First-principles data

- (2 1 1)-oriented Ga4GeSb2Se surface (No. 121): r2SCAN+rVV10 E_surf 0.8 J/m2
- TlSbH2F8 (C2/m): r2SCAN+rVV10 m*_DOS (electrons) 0.90 mₑ, effective density of states for electrons at T = 300 K 2.2e+19 cm^-3, spacing of the two lowest CBs 2.34 eV, effective mass of a hole (m*h) 3.5 mₑ, mdh* 7.0 mₑ, effective DOS Nv (T = 300 K) 4.6e+20 cm^-3